Calculated properties

Task: estimate the DFT-r2SCAN result for Sr2Au3Al (Pmm2, #25).
Answer: enthalpy of formation -0.73 eV/atom

Task: estimate the r2SCAN+rVV10 result for Rb2ThCl4F2 (C2/m, #12).
Answer: effective mass of holes at an angle of 20° to [101] 1.1 m0, effective mass of holes at an angle of 19° to [10−1] 7.4 m0 and effective mass of holes in the b direction 8.7 m0

Task: estimate the DFT-r2SCAN result for CaZr2TeO8 (Cmmm, #65) ((001) biaxial strain, ε = -1.5%).
Answer: lowest optical phonon frequency at Γ (imaginary shown as negative) 75.09 cm-1

Q: What does DFT-r2SCAN give for KThCu2P2 (P-3m1, #164)?
A: The enthalpy of formation is -0.82 eV/atom.